Computed values

formula	functional	shortest film–substrate distance [angstrom]	interface dipole (ID) [eV]
TiAl(101) (P4/mmm) on top of Te2O5(10-1) (P2_1)	r²SCAN+rVV10	1.74	-1.84
ThIr5(11-21) (P6/mmm) on top of BAs(110) (F-43m)	r²SCAN+rVV10	1.92	-0.335